DFT results

Within r2SCAN, AuSn2Zr in P4/nmm, #129 is found to have a Fermi-level density of states g(EF) in the presence of SOC of 0.47 per eV per atom.